Within PBEsol, Zr₅N₂ in C2/c, monoclinic (compare: elements) is found to have a band gap in PBEsol of 0.00 eV.